DFT results

compound	space group	method	lowest optical phonon frequency at Γ (imaginary shown as negative) [cm-1]
CdHgS3Zn	Imm2	DFT-PBEsol	32.12